Simulation summary

* Mg3In12Bi [P4/mmm]: DFT-r2SCAN principal component of the electric field gradient at the bismuth site 13.9 ×10²¹ V/m², bismuth electric field gradient (EFG) asymmetry parameter 0.00, magnitude of e²qQ/h at the Bi site 141 MHz, frequency of the uppermost Bi NQR line 23.6 MHz
* AsBaPd2Sn [No. 129]: DFT-r2SCAN principal component of the electric field gradient at the barium site 2.66 ×10²¹ V/m², barium electric field gradient (EFG) asymmetry parameter 0.00, magnitude of e²qQ/h at the Ba site 15.2 MHz, frequency of the uppermost Ba NQR line 7.58 MHz, principal component of the electric field gradient at the tin site -14.6 ×10²¹ V/m², tin electric field gradient (EFG) asymmetry parameter 0.00
* AgC4Fe3O12 [No. 155]: r2SCAN+U principal component of the electric field gradient at the silver site -3.48 ×10²¹ V/m², silver electric field gradient (EFG) asymmetry parameter 0.02, principal component of the electric field gradient at the iron site 13.4 ×10²¹ V/m², iron electric field gradient (EFG) asymmetry parameter 0.27
* CsF6IrRb [No. 149]: DFT-r2SCAN principal component of the electric field gradient at the cesium site 0.28 ×10²¹ V/m², cesium electric field gradient (EFG) asymmetry parameter 0.00, magnitude of e²qQ/h at the Cs site 0.023 MHz, frequency of the uppermost Cs NQR line 0.005 MHz, principal component of the electric field gradient at the rubidium site 6.39 ×10²¹ V/m², rubidium electric field gradient (EFG) asymmetry parameter 0.00
* Ge2NiRhSr [No. 119]: DFT-r2SCAN principal component of the electric field gradient at the strontium site -3.08 ×10²¹ V/m², strontium electric field gradient (EFG) asymmetry parameter 0.00, magnitude of e²qQ/h at the Sr site 22.7 MHz, frequency of the uppermost Sr NQR line 3.79 MHz, principal component of the electric field gradient at the nickel site -2.04 ×10²¹ V/m², nickel electric field gradient (EFG) asymmetry parameter 0.00
* Ga10O20Sr3Ti [No. 12]: DFT-r2SCAN principal component of the electric field gradient at the titanium site -5.15 ×10²¹ V/m², titanium electric field gradient (EFG) asymmetry parameter 0.10, magnitude of e²qQ/h at the Ti site 30.7 MHz, frequency of the uppermost Ti NQR line 6.58 MHz
* BiPr2Rb3S6 [No. 12]: r2SCAN+rVV10 principal component of the electric field gradient at the bismuth site -4.57 ×10²¹ V/m², bismuth electric field gradient (EFG) asymmetry parameter 0.00, magnitude of e²qQ/h at the Bi site 46.6 MHz, frequency of the uppermost Bi NQR line 7.76 MHz
* Rb2Zn2OS2 [C2/m]: DFT-r2SCAN principal component of the electric field gradient at the sulfur site 3.75 ×10²¹ V/m², sulfur electric field gradient (EFG) asymmetry parameter 0.62, magnitude of e²qQ/h at the S site 6.30 MHz, frequency of the uppermost S NQR line 3.35 MHz
* BiLa3Rb4S8 [No. 166]: r2SCAN+rVV10 principal component of the electric field gradient at the lanthanum site 6.54 ×10²¹ V/m², lanthanum electric field gradient (EFG) asymmetry parameter 0.05, magnitude of e²qQ/h at the La site 32.6 MHz, frequency of the uppermost La NQR line 6.98 MHz, principal component of the electric field gradient at the bismuth site -4.83 ×10²¹ V/m², bismuth electric field gradient (EFG) asymmetry parameter 0.00
* Y2Ir2O7 [Fd-3m]: DFT-r2SCAN principal component of the electric field gradient at the yttrium site -11.4 ×10²¹ V/m², yttrium electric field gradient (EFG) asymmetry parameter 0.00
* Y2Rh3IrSi4 [P-4m2]: DFT-r2SCAN principal component of the electric field gradient at the yttrium site 2.56 ×10²¹ V/m², yttrium electric field gradient (EFG) asymmetry parameter 0.23
* Th2RuB10 [Pbam]: DFT-r2SCAN principal component of the electric field gradient at the thorium site 12.0 ×10²¹ V/m², thorium electric field gradient (EFG) asymmetry parameter 0.02, magnitude of e²qQ/h at the Th site 903 MHz, frequency of the uppermost Th NQR line 271 MHz, principal component of the electric field gradient at the ruthenium site -1.88 ×10²¹ V/m², ruthenium electric field gradient (EFG) asymmetry parameter 0.20
* AgLiS [No. 70]: DFT-r2SCAN principal component of the electric field gradient at the lithium site 0.073 ×10²¹ V/m², lithium electric field gradient (EFG) asymmetry parameter 0.81, magnitude of e²qQ/h at the Li site 0.071 MHz, frequency of the uppermost Li NQR line 0.039 MHz, principal component of the electric field gradient at the silver site -20.7 ×10²¹ V/m², silver electric field gradient (EFG) asymmetry parameter 0.25
* C8H16HgMnN12S8 [I-4]: r2SCAN+rVV10 principal component of the electric field gradient at the manganese site 3.98 ×10²¹ V/m², manganese electric field gradient (EFG) asymmetry parameter 0.00, magnitude of e²qQ/h at the Mn site 31.7 MHz, frequency of the uppermost Mn NQR line 9.52 MHz
* LaPdGe [P-6m2]: DFT-r2SCAN principal component of the electric field gradient at the lanthanum site -3.02 ×10²¹ V/m², lanthanum electric field gradient (EFG) asymmetry parameter 0.00, magnitude of e²qQ/h at the La site 15.0 MHz, frequency of the uppermost La NQR line 3.22 MHz, principal component of the electric field gradient at the palladium site 19.8 ×10²¹ V/m², palladium electric field gradient (EFG) asymmetry parameter 0.00
* AlCrMn2 [No. 123]: DFT-r2SCAN principal component of the electric field gradient at the manganese site -1.41 ×10²¹ V/m², manganese electric field gradient (EFG) asymmetry parameter 0.00, magnitude of e²qQ/h at the Mn site 11.2 MHz, frequency of the uppermost Mn NQR line 3.37 MHz, principal component of the electric field gradient at the chromium site -0.88 ×10²¹ V/m², chromium electric field gradient (EFG) asymmetry parameter 0.00
* DyRuSi [No. 62]: DFT-r2SCAN principal component of the electric field gradient at the ruthenium site 7.19 ×10²¹ V/m², ruthenium electric field gradient (EFG) asymmetry parameter 0.15, magnitude of e²qQ/h at the Ru site 80.0 MHz, frequency of the uppermost Ru NQR line 23.9 MHz, principal component of the electric field gradient at the silicon site 2.16 ×10²¹ V/m², silicon electric field gradient (EFG) asymmetry parameter 0.51
* Al2Mn [No. 15]: DFT-r2SCAN principal component of the electric field gradient at the manganese site -2.48 ×10²¹ V/m², manganese electric field gradient (EFG) asymmetry parameter 0.04, magnitude of e²qQ/h at the Mn site 19.8 MHz, frequency of the uppermost Mn NQR line 5.94 MHz
* GaLa3Rh3 [No. 63]: DFT-r2SCAN principal component of the electric field gradient at the gallium site 11.8 ×10²¹ V/m², gallium electric field gradient (EFG) asymmetry parameter 0.27, magnitude of e²qQ/h at the Ga site 48.8 MHz, frequency of the uppermost Ga NQR line 24.7 MHz
* AlCaOSc2 [No. 123]: DFT-r2SCAN principal component of the electric field gradient at the oxygen site -1.77 ×10²¹ V/m², oxygen electric field gradient (EFG) asymmetry parameter 0.00, magnitude of e²qQ/h at the O site 1.09 MHz, frequency of the uppermost O NQR line 0.328 MHz
* CuSeTl [No. 129]: r2SCAN+rVV10 principal component of the electric field gradient at the thallium site 3.25 ×10²¹ V/m², thallium electric field gradient (EFG) asymmetry parameter 0.00, principal component of the electric field gradient at the copper site -0.79 ×10²¹ V/m², copper electric field gradient (EFG) asymmetry parameter 0.00, magnitude of e²qQ/h at the Cu site 4.19 MHz, frequency of the uppermost Cu NQR line 2.10 MHz
* F6InSnV [No. 1]: r2SCAN+U+rVV10 principal component of the electric field gradient at the vanadium site -8.53 ×10²¹ V/m², vanadium electric field gradient (EFG) asymmetry parameter 0.29, magnitude of e²qQ/h at the V site 10.7 MHz, frequency of the uppermost V NQR line 2.28 MHz
* As4Rh4TiZr2 [No. 6]: DFT-r2SCAN principal component of the electric field gradient at the titanium site -2.27 ×10²¹ V/m², titanium electric field gradient (EFG) asymmetry parameter 0.37, magnitude of e²qQ/h at the Ti site 13.6 MHz, frequency of the uppermost Ti NQR line 2.87 MHz
* As4CuMgSi2 [No. 82]: DFT-r2SCAN principal component of the electric field gradient at the magnesium site 0.81 ×10²¹ V/m², magnesium electric field gradient (EFG) asymmetry parameter 0.00, magnitude of e²qQ/h at the Mg site 3.88 MHz, frequency of the uppermost Mg NQR line 1.16 MHz, principal component of the electric field gradient at the copper site 0.02 ×10²¹ V/m², principal component of the electric field gradient at the arsenic site -14.4 ×10²¹ V/m²
* PSe2Y3 [No. 71]: DFT-r2SCAN principal component of the electric field gradient at the phosphorus site 1.64 ×10²¹ V/m², phosphorus electric field gradient (EFG) asymmetry parameter 0.29, principal component of the electric field gradient at the selenium site -2.61 ×10²¹ V/m², selenium electric field gradient (EFG) asymmetry parameter 0.51
* AuSnTi [No. 186]: DFT-r2SCAN principal component of the electric field gradient at the titanium site -3.93 ×10²¹ V/m², titanium electric field gradient (EFG) asymmetry parameter 0.10, magnitude of e²qQ/h at the Ti site 23.5 MHz, frequency of the uppermost Ti NQR line 5.02 MHz, principal component of the electric field gradient at the tin site 10.0 ×10²¹ V/m², tin electric field gradient (EFG) asymmetry parameter 0.01
* CoTa5 [No. 65]: DFT-r2SCAN principal component of the electric field gradient at the cobalt site 3.38 ×10²¹ V/m², cobalt electric field gradient (EFG) asymmetry parameter 0.14, magnitude of e²qQ/h at the Co site 34.4 MHz, frequency of the uppermost Co NQR line 7.35 MHz
* ThHfCo2H6 [R-3m]: DFT-r2SCAN principal component of the electric field gradient at the hydrogen site 0.40 ×10²¹ V/m², hydrogen electric field gradient (EFG) asymmetry parameter 0.49, magnitude of e²qQ/h at the H site 0.028 MHz, frequency of the uppermost H NQR line 0.024 MHz
* Al4BaO12Sb2 [No. 87]: DFT-r2SCAN principal component of the electric field gradient at the barium site 15.9 ×10²¹ V/m², barium electric field gradient (EFG) asymmetry parameter 0.00, magnitude of e²qQ/h at the Ba site 90.9 MHz, frequency of the uppermost Ba NQR line 45.5 MHz, principal component of the electric field gradient at the aluminum site 0.76 ×10²¹ V/m², aluminum electric field gradient (EFG) asymmetry parameter 0.22
* Ba2NRuZn [No. 123]: r2SCAN+rVV10 principal component of the electric field gradient at the nitrogen site -5.51 ×10²¹ V/m², nitrogen electric field gradient (EFG) asymmetry parameter 0.00, magnitude of e²qQ/h at the N site 2.72 MHz, frequency of the uppermost N NQR line 2.04 MHz
* TlYGeTe3 [P21/m]: r2SCAN+rVV10 principal component of the electric field gradient at the thallium site 7.68 ×10²¹ V/m², thallium electric field gradient (EFG) asymmetry parameter 0.62, principal component of the electric field gradient at the yttrium site -1.26 ×10²¹ V/m², yttrium electric field gradient (EFG) asymmetry parameter 0.40, principal component of the electric field gradient at the germanium site -4.72 ×10²¹ V/m², germanium electric field gradient (EFG) asymmetry parameter 0.54
* Ba4NPd [No. 12]: r2SCAN+rVV10 principal component of the electric field gradient at the nitrogen site -1.45 ×10²¹ V/m², nitrogen electric field gradient (EFG) asymmetry parameter 0.23, magnitude of e²qQ/h at the N site 0.715 MHz, frequency of the uppermost N NQR line 0.577 MHz